| compound | space group | theory | result |
|---|---|---|---|
| K3CaCe2S6 | C2/m | hybrid DFT (HSE06) | largest magnitude of the magnetisation integrated over one Ce-centred atomic sphere 0.63 μB |
| CaFePuO<sub>6</sub> | No. 163 | hybrid DFT (HSE06) | largest magnitude of the magnetisation integrated over one Fe-centred atomic sphere 4.01 μB; largest magnitude of the magnetisation integrated over one Pu-centred atomic sphere 1.30 μB |
| SrLaMnWO6 | I-4 | hybrid DFT (HSE06) | largest magnitude of the magnetisation integrated over one Mn-centred atomic sphere 4.14 μB; largest magnitude of the magnetisation integrated over one W-centred atomic sphere 0.39 μB |
| CrBrCl | No. 8 | hybrid DFT (HSE06) | largest magnitude of the magnetisation integrated over one Cr-centred atomic sphere 3.46 μB |
| Rb2USb3O12 | R-3m | hybrid DFT (HSE06) | largest magnitude of the magnetisation integrated over one O-centred atomic sphere 0.12 μB |
| TlCrGe<sub>2</sub>Br<sub>8</sub> | No. 147 | hybrid DFT (HSE06) | largest magnitude of the magnetisation integrated over one Cr-centred atomic sphere 2.90 μB |
| Cu<sub>4</sub>O(AsO<sub>4</sub>)<sub>2</sub> | No. 62 | hybrid DFT (HSE06) | largest magnitude of the magnetisation integrated over one Cu-centred atomic sphere 0.76 μB; largest magnitude of the magnetisation integrated over one O-centred atomic sphere 0.15 μB |
| SrV<sub>2</sub>O<sub>4</sub> | No. 59 | hybrid DFT (HSE06) | largest magnitude of the magnetisation integrated over one V-centred atomic sphere 1.51 μB |
| AgTa2O6 | C2/m | hybrid DFT (HSE06) | largest magnitude of the magnetisation integrated over one Ag-centred atomic sphere 0.53 μB |
| Li<sub>4</sub>Mn<sub>3</sub>Fe(BO<sub>3</sub>)<sub>4</sub> | No. 1 | hybrid DFT (HSE06) | largest magnitude of the magnetisation integrated over one Mn-centred atomic sphere 4.14 μB; largest magnitude of the magnetisation integrated over one Fe-centred atomic sphere 3.37 μB |
| VO<sub>2</sub>Te | No. 12 | hybrid DFT (HSE06) | largest magnitude of the magnetisation integrated over one V-centred atomic sphere 1.78 μB |
| PbCrSbO<sub>6</sub> | No. 163 | hybrid DFT (HSE06) | largest magnitude of the magnetisation integrated over one Cr-centred atomic sphere 2.42 μB |